First-principles data

When PdCaH2 [P4/mmm] is calculated with r2SCAN+rVV10, the unit cell volume is 47.40 Å³ and the number of atoms in the cell is 4. We ran r2SCAN+rVV10 on Rb3LaSc2Te6 [C2/m] and found that its volume of the conventional unit cell (24 atoms) is 862.6 Å³ and its volume per atom is 35.94 Å³. We ran GGA-PBE on BiNa3O4 [C2/c] and found that its cell volume V (32 atoms) is 434.2 Å³ and its volume per atom is 13.57 Å³. We ran r2SCAN+rVV10 on SiSeF8 [F-43m] and found that its unit cell volume (Z = 4) is 577.6 Å³ and its volume per atom is 14.44 Å³.